VAl₂W₃ intermetallic (space group P4/mmm, No. 123) | PBEsol+DMFT | electronic heat capacity coefficient 10.434 mJ/(mol K²)
Sc₅Mg intermetallic (space group Cm, No. 8) | r²SCAN | energy above the hull (EAH) 29 meV/atom | E_coh per atom 3.63 eV/atom | electronic DOS g(EF) 0.96 per eV per atom | Sommerfeld constant without mass enhancement 13.56 mJ/(mol K²) | D_calc 2.81 g/cm3
CaPtBi intermetallic (space group F-43m, No. 216) | r²SCAN+rVV10 | energy above the hull (EAH) 47 meV/atom | E_coh per atom 4.44 eV/atom | electronic DOS g(EF) 0.63 per eV per atom | Sommerfeld constant without mass enhancement 4.47 mJ/(mol K²) | D_calc 9.73 g/cm3 | SOC-corrected formation energy -0.752 eV/atom
FePd₂Au intermetallic (space group P4/mmm, No. 123) | r²SCAN | energy above the hull (EAH) 23 meV/atom | E_coh per atom 4.21 eV/atom | electronic DOS g(EF) 0.32 per eV per atom | Sommerfeld constant without mass enhancement 3.00 mJ/(mol K²) | D_calc 12.85 g/cm3 | SOC-corrected formation energy -0.147 eV/atom
SrLa8Ir4 (space group C2/m) | r²SCAN | energy above the hull (EAH) 5 meV/atom | E_coh per atom 5.38 eV/atom | electronic DOS g(EF) 0.81 per eV per atom | Sommerfeld constant without mass enhancement 25.0 mJ/(mol K²) | D_calc 7.00 g/cm3 | SOC-corrected formation energy -0.601 eV/atom
CaAg₂Zn₄ intermetallic (space group I4/mmm, No. 139) | r²SCAN | energy above the hull (EAH) 41 meV/atom | E_coh per atom 2.14 eV/atom | electronic DOS g(EF) 0.30 per eV per atom | Sommerfeld constant without mass enhancement 4.90 mJ/(mol K²) | D_calc 7.06 g/cm3
yttrium cobalt silicide YCo₃Si₇ (space group R-3c, No. 167) | r²SCAN | energy above the hull (EAH) 56 meV/atom | E_coh per atom 5.08 eV/atom | electronic DOS g(EF) 0.17 per eV per atom | Sommerfeld constant without mass enhancement 4.3 mJ/(mol K²) | D_calc 5.27 g/cm3
TiFe₂Co₅ intermetallic (space group I4/mmm, No. 139) | r²SCAN | energy above the hull (EAH) 46 meV/atom | E_coh per atom 4.87 eV/atom | electronic DOS g(EF) 0.81 per eV per atom | Sommerfeld constant without mass enhancement 15.20 mJ/(mol K²) | D_calc 8.03 g/cm3